First-principles data

## Ti3FeMnO8 in Cm
r²SCAN results
remark: not the ground state
mean interatomic distance between iron and its 5 nearest neighbouring atoms: 2.151 Å
mean interatomic distance between manganese and its 5 nearest neighbouring atoms: 2.180 Å